First-principles data

a V2Mn3Ga(010) slab (Cmmm, no. 65) was studied in DFT-r2SCAN, where its r2SCAN molecular adsorption energy of H2O equals -0.78 eV.